DFT results

| crystal | space group | system | method | remark | result | expt. |
|---|---|---|---|---|---|---|
| PbBrCl | No. 216 | - | DFT-r2SCAN | - | ρ<sub>calc</sub> 5.75 g/cm3; E<sub>hull</sub> (compound itself excluded from the hull) 45 meV per atom | - |
| Ba<sub>3</sub>Hf<sub>2</sub>SbO<sub>9</sub> | No. 156 | - | r2SCAN with independent particles and HSE06's gap, where absorption reaches 1 per μm | by direct transitions alone, 0.12 eV above the indirect gap | threshold energy hν for an absorption coefficient of 1 per micron 3.34 eV | - |
| Na<sub>2</sub>Zn<sub>4</sub>O<sub>5</sub> | No. 12 | - | DFT-r2SCAN | - | volume per atom 12.1 Å³/atom | - |
| zinc-blende GaN | No. 216 | +1.5% biaxial strain parallel to (001), zero out-of-plane strain | PBE+D3(BJ) | - | calculated minimum vertical band gap 1.332 eV | unstrained GaN (cubic, F-43m): band gap = 3.3 eV |